SnMgO3 (P2_1/m) | HSE06 | lowest zone-centre optic mode frequency (negative when imaginary): 93.73 1/cm
Bi2GaIn4 (Cmmm) | r2SCAN+rVV10 | size of the Bi NMR quadrupolar coupling CQ: 162 MHz | highest Bi NQR frequency: 25.6 MHz
GaMnCrNb (F-43m) | r2SCAN | solar energy absorption of an opaque layer: 45 % | luminous transmittance T_lum for a 10 nm thin film: 13 % | mean imaginary part of the interband dielectric function from 800 to 2500 nm: 26
PuNi3-type Fe3Gd | r2SCAN | C_abs/V of a small sphere in water (400–700 nm): 15 μm²/μm³ | C_abs/V of a small sphere in water (700–1350 nm): 4.8 μm²/μm³
AuCo35Y12B24 (Cmmm) | r2SCAN | bulk modulus B: 204 GPa
HfBa3F10 (Cmcm), neutral F monovacancy, site 8f at 0 0.4 0.04, F-rich | r2SCAN | unrelaxed E_form: 6.56 eV | Δμ_tot: 1 μB
LaSn2Bi (P4/mmm) | r2SCAN+rVV10 | ρλ along the worst axis: 12.3 ×10⁻¹⁶ Ω m²
Th2NPO (P3m1) | LAK (remark: doubtful: it includes the strain energy of another functional's geometry) | ΔHf: -2.65 eV atom⁻¹
InLaSb2 (P4/mmm) | r2SCAN+rVV10 | closest In–Sb contact distance: 3.34 Å | closest La–Sb contact distance: 3.34 Å
CuIrCo2Sc4 (R-3m) | r2SCAN | shear modulus G: 59.3 GPa | Young's modulus of elasticity: 151 GPa | lateral contraction ratio ν: 0.27 | theoretical density: 7.01 g cm⁻³ | bulk modulus −V(∂P/∂V): 109 GPa | elastic anisotropy index Aᵁ: 0.01
PbI2(0001) [P6_3mc] [4H polytype]/CsICl2(12-32) [R-3m] interface | r2SCAN+rVV10 | work of separation (WoS): 0.144 J m⁻² | closest atomic contact across the interface: 3.55 Å | interface dipole: -0.0203 eV
FeCd2SbO6 (R3) | r2SCAN+U | cadmium 4d occupation number per atom: 9.9 | band center ε_4d − E_VBM of occupied Cd states: -6.54 eV | iron 3d occupation number per atom: 5.6 | band center ε_3d − E_VBM of occupied Fe states: -5.52 eV | antimony 5s occupation number per atom: 0.7 | band center ε_5s − E_VBM of occupied Sb states: -7.94 eV
SnInY (P3m1), (11-20) surface plane, 11.4 Å film | HSE06 | work function φ: 4.01 eV
VCaF4 (C2/c) | r2SCAN+U | average second-order on-site IFC of Ca atoms: 145 N/m | average second-order on-site IFC of V atoms: 220 N/m | average second-order on-site IFC of F atoms: 106 N/m
Mg9LaCa2 (R-3m) | r2SCAN | imaginary part of the interband dielectric function at 3 eV: 7.2 | imaginary part of the interband dielectric function at 5 eV: 2.5
ordered Mg0.75Zn0.25S (P-43m), hole-type charge carriers | r2SCAN + spin-orbit coupling | thermoelectric power at 900 K and a carrier density of 1e+18 cm⁻³: 817 uV/K | thermoelectric power at 900 K and a carrier density of 1e+19 cm⁻³: 619 uV/K | thermoelectric power at 900 K and a carrier density of 1e+20 cm⁻³: 421 uV/K | thermoelectric power at 900 K and a carrier density of 1e+21 cm⁻³: 227 uV/K